1. LaCu2Al2 (No. 139): r²SCAN lightness (L*) 79, colour parameter a* -3, CIELAB b* -1, CIE 1976 a,b chroma 3
2. Na2MgSiSe4 (No. 82): r2SCAN+rVV10 electron eff. mass (ab plane) 0.26 m0, electron effective mass along [001] 0.28 m0